First-principles data

Formula, Symmetry, Theory, Result, experimental value
TmPt2B, P6222, "r2SCAN, quasi-harmonic to first order, at constant pressure, with the electrons' part, if any", C_p(300 K) from r2SCAN 88.8 J/(mol K), -
CsCl-type RbI, -, PET-OMAD-S (machine-learned potential), direction-averaged CLTE at 300 K 43.30 ×10⁻⁶ K⁻¹; macroscopic Grüneisen parameter at 300 K 1.701; heat capacity at 300 K under constant pressure 52.88 J/(mol K); S_298.15 119.14 J/(mol K), "RbI (Fm-3m): linear thermal expansion coefficient 42 10⁻⁶/K (300 K), heat capacity 53.2 J/(mol K) (298 K); RbI (NaCl structure, Fm-3m): Grüneisen parameter 1.51 (298 K, thermodynamic); RbI (cubic, Fm-3m): standard entropy 118 J/(mol K) (298 K)"